Calculated properties

Task: estimate the BEEF-vdW result for T′-Nd₂CuO₄ (space group I4/mmm).
Answer: unit cell volume (14 atoms) 198.0 Å³ and volume per atom 14.14 Å³

Task: estimate the r2SCAN result for monoclinic KVCl₆ (space group C2/c).
Answer: cell volume V 807.4 Å³ and number of atoms in the cell 32

Q: What does r2SCAN give for SiO2 (space group I-43m)?
A: The unit cell volume (Z = 12) is 674.3 Å³.

Q: What does HSE06 give for orthorhombic Zr₄Zn₂ON (space group Amm2)?
A: The unit cell volume (Z = 2) is 247.9 Å³.